Simulation summary

Q: What does r2SCAN give for trigonal BaMgZn₂Ga₂ (P3̄m1)?
A: The Ga-site V_zz is 6.54 ×10²¹ V/m², the Ga quadrupolar asymmetry parameter η_Q is 0.00, the magnitude of e²qQ/h at the Ga site is 27.0 MHz and the highest Ga NQR frequency is 13.5 MHz.

Q: What does r2SCAN give for trigonal BaGe₂ (P3̄m1)?
A: The Ba-site V_zz is 0.69 ×10²¹ V/m², the Ba quadrupolar asymmetry parameter η_Q is 0.00, the magnitude of e²qQ/h at the Ba site is 3.92 MHz, the highest Ba NQR frequency is 1.96 MHz, the Ge-site V_zz is -7.24 ×10²¹ V/m² and the Ge quadrupolar asymmetry parameter η_Q is 0.00.